DFT (r2SCAN) gives NiPtZn₃ (C2/c) a states at Fermi level with spin-orbit coupling of 0.28 per eV per atom and a cohesive energy with spin-orbit coupling of 3.19 eV/atom.
DFT (r2SCAN) predicts that IrZn₂ (P4/mmm) has a states at Fermi level with spin-orbit coupling of 0.35 per eV per atom and a cohesive energy with spin-orbit coupling of 3.37 eV/atom.
DFT (r2SCAN) gives Ca₂Ir₃ZnAl₄ (P4̄m2) a states at Fermi level with spin-orbit coupling of 0.47 per eV per atom and a cohesive energy with spin-orbit coupling of 4.59 eV/atom.
DFT (r2SCAN) predicts that Zr₂Pt₉Sn (P4/mmm) has a states at Fermi level with spin-orbit coupling of 0.16 per eV per atom.